Calculated properties

With r2SCAN, we obtain for Al2NbTi9 (space group P4/mmm, tetragonal) a density ρ of 4.73 g/cc.